Ag$_{2}$CdSiTe$_{3}$Se in Cm, monoclinic by r2SCAN+rVV10 => average vibrational frequency of the silver atoms 79 cm-1, average vibrational frequency of the cadmium atoms 88 cm-1, average vibrational frequency of the silicon atoms 320 cm-1, average vibrational frequency of the tellurium atoms 110 cm-1, average vibrational frequency of the selenium atoms 146 cm-1
MgNiPt2O6 in Cmmm by r2SCAN+U => average vibrational frequency of the magnesium atoms 261 cm-1, average vibrational frequency of the nickel atoms 295 cm-1, average vibrational frequency of the platinum atoms 206 cm-1, average vibrational frequency of the oxygen atoms 534 cm-1
Ti2GaN in P63/mmc by r²SCAN => average vibrational frequency of the titanium atoms 283 cm-1, average vibrational frequency of the gallium atoms 146 cm-1, average vibrational frequency of the nitrogen atoms 553 cm-1
K(NH$_{3}$)$_{2}$NH$_{2}$ in C222$_{1}$, orthorhombic by r2SCAN+rVV10 => average vibrational frequency of the potassium atoms 124 cm-1, average vibrational frequency of the nitrogen atoms 426 cm-1, average vibrational frequency of the hydrogen atoms 1639 cm-1
NaScP$_{2}$S$_{6}$ in Fdd2, orthorhombic by r²SCAN => average vibrational frequency of the sodium atoms 128 cm-1, average vibrational frequency of the scandium atoms 215 cm-1, average vibrational frequency of the phosphorus atoms 413 cm-1, average vibrational frequency of the sulfur atoms 241 cm-1
Y$_{4}$PtGa$_{12}$ in Im$\bar{3}$m, cubic by r²SCAN => average vibrational frequency of the yttrium atoms 146 cm-1, average vibrational frequency of the platinum atoms 94 cm-1, average vibrational frequency of the gallium atoms 143 cm-1
ScAlV$_{2}$O$_{6}$ in P1, triclinic by r2SCAN+U => average vibrational frequency of the scandium atoms 286 cm-1, average vibrational frequency of the aluminum atoms 388 cm-1, average vibrational frequency of the vanadium atoms 295 cm-1, average vibrational frequency of the oxygen atoms 461 cm-1
LiSrBi in Pnma, orthorhombic by r2SCAN+rVV10 => average vibrational frequency of the lithium atoms 282 cm-1, average vibrational frequency of the strontium atoms 100 cm-1, average vibrational frequency of the bismuth atoms 69 cm-1
CrV$_{2}$MoO$_{6}$ in R3, rhombohedral by r2SCAN+U => average vibrational frequency of the chromium atoms 308 cm-1, average vibrational frequency of the vanadium atoms 283 cm-1, average vibrational frequency of the molybdenum atoms 224 cm-1, average vibrational frequency of the oxygen atoms 459 cm-1
Ba$_{6}$Sc$_{2}$Al$_{4}$O$_{15}$ in P2/c, monoclinic by r²SCAN => average vibrational frequency of the barium atoms 107 cm-1, average vibrational frequency of the scandium atoms 269 cm-1, average vibrational frequency of the aluminum atoms 484 cm-1, average vibrational frequency of the oxygen atoms 395 cm-1
Mg$_{7}$SiN$_{6}$ in Ibam, orthorhombic by r²SCAN => average vibrational frequency of the magnesium atoms 317 cm-1, average vibrational frequency of the silicon atoms 524 cm-1, average vibrational frequency of the nitrogen atoms 509 cm-1
MgCdSi$_{2}$P$_{4}$ in I$\bar{4}$, tetragonal by r²SCAN => average vibrational frequency of the magnesium atoms 248 cm-1, average vibrational frequency of the cadmium atoms 100 cm-1, average vibrational frequency of the silicon atoms 351 cm-1, average vibrational frequency of the phosphorus atoms 299 cm-1
Cs$_{2}$LiY(BH$_{4}$)$_{6}$ in Fm$\bar{3}$, cubic by r²SCAN => average vibrational frequency of the cesium atoms 42 cm-1, average vibrational frequency of the lithium atoms 130 cm-1, average vibrational frequency of the yttrium atoms 148 cm-1, average vibrational frequency of the boron atoms 571 cm-1, average vibrational frequency of the hydrogen atoms 1320 cm-1
Y$_{2}$BiIrO$_{8}$ in Cmmm, orthorhombic by r²SCAN => average vibrational frequency of the yttrium atoms 184 cm-1, average vibrational frequency of the bismuth atoms 142 cm-1, average vibrational frequency of the iridium atoms 202 cm-1, average vibrational frequency of the oxygen atoms 413 cm-1
MgNi$_{2}$O$_{3}$ in Immm, orthorhombic by r2SCAN+U => average vibrational frequency of the magnesium atoms 341 cm-1, average vibrational frequency of the nickel atoms 233 cm-1, average vibrational frequency of the oxygen atoms 433 cm-1
copper magnesium tin selenide (Cu$_{2}$MgSnSe$_{4}$) in P$\bar{4}$2m, tetragonal by r²SCAN => first moment of the normalized phonon density of states 150 cm-1, Debye temperature θ$_{D}$ from the average phonon frequency 288 K, widest gap in the phonon density of states 44 cm-1, phonon zero-point energy E$_{ZP}$ 27.9 meV atom⁻¹, constant-volume specific heat (Cv, 298 K) 0.323 kJ/(kg K)
NiP$_{2}$O$_{7}$ in P2$_{1}$, monoclinic by r2SCAN+U => average vibrational frequency of the nickel atoms 353 cm-1, average vibrational frequency of the phosphorus atoms 609 cm-1, average vibrational frequency of the oxygen atoms 533 cm-1
Mn$_{23}$C$_{6}$ in Fm$\bar{3}$m, cubic by r²SCAN => average vibrational frequency of the manganese atoms 227 cm-1, average vibrational frequency of the carbon atoms 445 cm-1
BaRuSbO$_{6}$ in P312, trigonal by r²SCAN => average vibrational frequency of the barium atoms 91 cm-1, average vibrational frequency of the ruthenium atoms 265 cm-1, average vibrational frequency of the antimony atoms 225 cm-1, average vibrational frequency of the oxygen atoms 443 cm-1
Ca$_{3}$P$_{4}$ in Fdd2, orthorhombic by r²SCAN => average vibrational frequency of the calcium atoms 175 cm-1, average vibrational frequency of the phosphorus atoms 243 cm-1
BaMnP$_{2}$O$_{7}$ in P2$_{1}$/c, monoclinic by r2SCAN+U => average vibrational frequency of the barium atoms 100 cm-1, average vibrational frequency of the manganese atoms 189 cm-1, average vibrational frequency of the phosphorus atoms 638 cm-1, average vibrational frequency of the oxygen atoms 502 cm-1
BaLa$_{2}$CoS$_{5}$ in I4/mcm, tetragonal by r²SCAN => average vibrational frequency of the barium atoms 71 cm-1, average vibrational frequency of the lanthanum atoms 109 cm-1, average vibrational frequency of the cobalt atoms 185 cm-1, average vibrational frequency of the sulfur atoms 208 cm-1
Ba$_{3}$Fe$_{2}$NbO$_{9}$ in P$\bar{3}$m1, trigonal by r2SCAN+U => first moment of the normalized phonon density of states 281 cm-1, Debye temperature θ$_{D}$ from the average phonon frequency 539 K, widest gap in the phonon density of states 150 cm-1, phonon zero-point energy E$_{ZP}$ 52.3 meV atom⁻¹, constant-volume specific heat (Cv, 298 K) 0.414 kJ/(kg K)
manganese(II) arsenate (Mn$_{3}$(AsO$_{4}$)$_{2}$) in P2$_{1}$/c, monoclinic by r2SCAN+U => average vibrational frequency of the manganese atoms 181 cm-1, average vibrational frequency of the arsenic atoms 328 cm-1, average vibrational frequency of the oxygen atoms 450 cm-1